Calculated properties

| formula | space group | case | functional | remark | result |
|---|---|---|---|---|---|
| Y4Sb2PTe | P2/m | - | r2SCAN+rVV10 | - | Fermi-level density of states g(E_F) in the presence of SOC 0.24 per eV per atom |
| InGaZnO4 | P2/m | defect pair of a zinc-on-gallium antisite and indium-site tin, ordered alloy structure | DFT-HSE06 | shallow levels aren't counted | maximum stable defect charge q 1 e; minimum stable charge 0 e |